CsTl2F7 in Cmmm by r²SCAN -> ratio of bulk modulus to shear modulus 2.58, longitudinal speed of sound 3.90 km s⁻¹, speed of sound (transverse waves) 1.97 km s⁻¹, Debye-averaged speed of sound 2.21 km s⁻¹, Θ_D 254 K, theoretical minimum κ_L 0.65 W m-1 K-1
cubic AuAgSc2 in Fm-3m by r²SCAN -> Sc 3d orbital occupancy per atom 1.9, mean energy of the filled scandium 3d states measured from the Fermi level -2.12 eV, Ag 4d orbital occupancy per atom 9.7, mean energy of the filled silver 4d states measured from the Fermi level -5.43 eV, Au 5d orbital occupancy per atom 9.6, mean energy of the filled gold 5d states measured from the Fermi level -5.20 eV
K2TlGdI6 in C2 by r2SCAN+rVV10 -> single-crystal elastic constant C11 16.9 GPa, single-crystal elastic constant C12 6.6 GPa, single-crystal elastic constant C13 5.5 GPa, single-crystal elastic constant C22 21.2 GPa, single-crystal elastic constant C23 7.5 GPa, single-crystal elastic constant C33 10.7 GPa
monoclinic Al2Sr2Se5 in C2/c by r²SCAN -> formation energy -1.62 eV atom⁻¹
La2Co15Al2 in R-3m by r²SCAN -> Al 3p orbital occupancy per atom 2.5, mean energy of the filled aluminum 3p states measured from the Fermi level -4.36 eV
orthorhombic AlAuS2 in Pccm by r2SCAN+rVV10 -> Au 5d orbital occupancy per atom 9.6, centre of gravity of the occupied Au 5d states with respect to the top of the valence band -3.65 eV, Al 3p orbital occupancy per atom 1.6, S 3p orbital occupancy per atom 4.7, centre of gravity of the occupied S 3p states with respect to the top of the valence band -4.08 eV
cubic Zn4P6ON12 in I-43m by r²SCAN -> root-mean-square displacement of Zn along one axis at 298 K 0.072 angstrom, root-mean-square displacement of P along one axis at 298 K 0.052 angstrom, root-mean-square displacement of O along one axis at 298 K 0.072 angstrom, root-mean-square displacement of N along one axis at 298 K 0.065 angstrom
orthorhombic Al4CO4 in Cmc2_1, C on the Al site, site 8b, x/a = 0.23, y/b = 0.34, z/c = 0.79 by r2SCAN with HSE06 band edges -> (+1/0) level relative to the valence band maximum 2.79 eV, (+1/0) level's depth below the conduction band minimum 2.40 eV, (0/-1) level relative to the valence band maximum 3.09 eV, (0/-1) level's depth below the conduction band minimum 2.10 eV, (-1/-2) level relative to the valence band maximum 4.86 eV, (-1/-2) level's depth below the conduction band minimum 0.32 eV
hexagonal HfBaSi3O9 in P-6c2 by r²SCAN -> self-trapped hole (STH) binding energy 0.79 eV, depth of the hole polaron level 2.19 eV
K3NaSi4 in P21/c by r²SCAN -> E_above_hull 0.0 meV atom⁻¹, energy of cohesion 2.92 eV atom⁻¹, density ρ 1.71 g/cm³
F-43m InAs(110) on I-42d CuAlTe2(110) by r2SCAN+rVV10 with HSE06 band edges -> valence band step from the substrate to the film 0.09 eV
Cs2Mg2SbAs in P4mm by r2SCAN+rVV10 -> E_above_hull 15 meV atom⁻¹, energy of cohesion 2.63 eV atom⁻¹, density ρ 4.30 g/cm³, SOC-corrected formation energy -0.794 eV atom⁻¹